First-principles data

* MgScSbO5 (Cmc21): PET-MAD, harmonic, at constant volume, on a structure that the potential relaxed and DFT didn't harmonic vibrational heat capacity at T = 298 K using a machine-learning force field (MLFF) 147.2 J/(mol K)
* TaNbMnRu (P4mm, no. 99): DFT-r2SCAN E_hull 63 meV atom⁻¹, cohesive energy Ec 6.18 eV/atom, density of states at the Fermi energy 0.44 per eV per atom, γ_band 4.20 mJ/(mol K²), density 11.95 g cm⁻³, SOC-corrected formation energy -0.206 eV/atom